Simulation summary

Task: estimate the DFT-r2SCAN result for ZnO(000-1) with a Zr3Au overlayer.
Answer: interfacial energy per unit area (γ_int) -4.19 J/m2